Simulation summary

formula, symmetry, theory, remark, complexity factor of the holes in HSE06, "hole mass in HSE06, in the lightest direction [mₑ]", "hole mass in HSE06, in the heaviest direction [mₑ]", "least vertical distance from the holes' band to the next, near its edge, in HSE06 [eV]", assured complexity factor of the holes in HSE06, assured density-of-states mass of the holes in HSE06 [mₑ]
orthorhombic CsSmHgTe3, No. 63, HSE06 hybrid DFT, without spin-orbit coupling, 1.8, 0.18, 1.88, 0.10, 1.8, 0.63
triclinic Mg2Be6Te3Se5, No. 1, HSE06 hybrid DFT, -, 1.0, 0.42, 1.27, 0.13, 1.0, 0.57